DFT-r2SCAN run on rhombohedral Sc4RuCu2Ga intermetallic (space group R-3m), Ge dopant on a Ga site (Ge_Ga), 1-in-4 replacement finished: substitution energy = -0.40 eV
r2SCAN shifted to the HSE06 gap run on orthorhombic Cu2AsO5 (space group Cmcm) finished: calculated onset above band gap = 0.00 eV, onset of direct absorption at 10 per μm = 1.20 eV, direct absorption at 589 nm = 31 per μm, efficiency of an ideal solar cell 0.5 μm thick by direct absorption = 33.4 %
DFT (LDA) run on orthorhombic LaNi2SbC (space group Cmcm) (remark: doubtful: it includes the strain energy of another functional's geometry) finished: formation energy = -0.28 eV per atom
DFT-r2SCAN run on Ga7AlO12 (space group P-1), at 600 K finished: median free path (heat carriers) = 44 nm, median speed (heat carriers) = 3.8 km/s, median lifetime (heat carriers) = 9.1 ps
r2SCAN+U shifted to the HSE06 gap run on orthorhombic AgMnAuO4 (silver manganese gold oxide) (space group Imma) finished: refractive index at long wavelengths = 2.91, electronic permittivity = 8.48, refractive index at 589 nm = 3.59, birefringence at long wavelengths = 0.240, birefringence at 589 nm = 0.508, onset of direct absorption at 1 per μm = 1.46 eV
DFT-r2SCAN run on orthorhombic Sc2ZrCo intermetallic (space group Imm2) finished: plasma frequency = 3.07 eV, rms Fermi velocity = 3.08 ×10⁵ m/s, resistivity times mean free path = 17.4 ×10⁻¹⁶ Ω m², lowest plasma frequency = 2.19 eV, highest plasma frequency = 3.71 eV, resistivity times mean free path along best axis = 13.0 ×10⁻¹⁶ Ω m²
r2SCAN+rVV10 run on LaYBi2 (space group R-3m) finished: states at the Fermi level = 0.11 per eV per atom
r2SCAN+rVV10 run on hexagonal VB2 (10-11)/hexagonal TiB2 (10-11) finished: work of separation = 6.19 J/m², shortest distance across = 1.74 Å, contact potential = 0.0974 eV